Simulation summary

According to r2SCAN meta-GGA, Sc3Co2Ag (P4/mmm) has a worst-axis resistivity scaling figure of merit ρ_0 × λ of 105 ×10⁻¹⁶ Ω m².
At the r2SCAN meta-GGA level, a neutral vacant Zn site in B2 ErZn (Pm-3m) (in the zinc-rich limit) shows a formation energy without structural relaxation of 1.50 eV.
According to HSE06 hybrid DFT, USc2C3 (Immm) has a theoretical E_gap of 0.2 eV.
According to r2SCAN meta-GGA, amorphous Si58B33Zn9 oxide (remark: a learned potential made the glass) has a static dielectric constant of 4.197.